Simulation summary

At the DFT-r2SCAN level, MgIrCuZn in #47 shows a heat of formation of -0.2 eV atom⁻¹. At the LDA (VWN) level, AgAlTe2 in #38 shows a density of states within about 0.4 eV of the Fermi energy of 0.189 states/eV per atom.